Computed values

Formula	Symmetry	Method	Result
tetragonal CoPd₂Ni₂	#107	PET-OMat-S (machine-learned potential)	unit cell volume (10 atoms) 127.3 Å³
rhombohedral MgInZrN₃	#160	r2SCAN	unit cell volume (hexagonal axes, 18 atoms) 246.1 Å³; volume per atom 13.67 Å³
triclinic NaZnCdAlSe₃S	#1	PBEsol	unit cell volume 197.2 Å³; number of formula units Z 1
CdSb	Pmmm	PBE	unit cell volume (Z = 1) 54.72 Å³
monoclinic Zr₅GaBi	#6	r2SCAN	unit cell volume 1416 Å³; number of formula units Z 9
triclinic GaV(OH)₆	#1	r2SCAN+U+rVV10	unit cell volume (Z = 1) 101.4 Å³
NaInSnSe4	I-4	r2SCAN+rVV10	unit cell volume 429.2 Å³; number of atoms in the cell 14; volume per atom 30.66 Å³
MgCu2-type SrAl2	Fd-3m	PET-OMAD-S (machine-learned potential)	unit cell volume (Z = 8) 549.8 Å³; volume per atom 22.91 Å³